DFT results

* monoclinic Ge2VO6 [C2/c]: r2SCAN+U with independent particles and r2SCAN+U's gap, at long wavelengths long-wavelength birefringence in the independent-particle approximation 0.115, n(0) (IPA) 2.08